Calculated properties

r²SCAN gives GaGd$_{3}$N (space group #221) a volume of the conventional unit cell of 110.8 Å³, a number of atoms in the cell of 5 and a volume per atom of 22.16 Å³.

r²SCAN predicts that Co$_{3}$TaSi$_{2}$ (space group #191) has a volume of the conventional unit cell of 71.64 Å³ and a number of formula units Z of 1.

r²SCAN predicts that B$_{3}$N$_{2}$As (space group #21) has a volume of the conventional unit cell (Z = 4) of 198.2 Å³.

r²SCAN predicts that Hf$_{3}$RbN$_{4}$ (space group #187) has a volume of the conventional unit cell of 109.4 Å³ and a number of atoms in the cell of 8.

r2SCAN+rVV10 gives AuRbBr$_{4}$ (space group #14) a volume of the conventional unit cell (Z = 2) of 391.0 Å³.

PET-OMat-S (machine-learned potential) gives BaTi2O5 (space group C2/m) a volume of the conventional unit cell of 631.3 Å³, a number of formula units Z of 6 and a volume per atom of 13.15 Å³.

MACE-MPA-0 (machine-learned potential) predicts that Sn$_{2}$Ag$_{3}$Ni$_{3}$ (space group #99) has a volume of the conventional unit cell (Z = 1) of 129.2 Å³ and a volume per atom of 16.16 Å³.

rev-vdW-DF2 predicts that PbLi$_{2}$GeTe$_{4}$ (space group #121) has a volume of the conventional unit cell of 488.7 Å³, a number of atoms in the cell of 16 and a volume per atom of 30.54 Å³.

r²SCAN predicts that In$_{4}$Sb$_{3}$N (space group #215) has a volume of the conventional unit cell (Z = 1) of 233.4 Å³.

r2SCAN+rVV10 gives AcLaBa$_{2}$O$_{4}$I$_{2}$ (space group #38) a volume of the conventional unit cell of 521.6 Å³ and a number of atoms in the cell of 20.

r2SCAN+D3(BJ) gives TiTe (space group #129) a volume of the conventional unit cell of 88.90 Å³, a number of formula units Z of 2 and a volume per atom of 22.23 Å³.

r²SCAN gives Pd$_{3}$LiNaK (space group #160) a volume of the conventional unit cell (hexagonal axes) of 343.4 Å³, a number of atoms in the cell of 18 and a volume per atom of 19.08 Å³.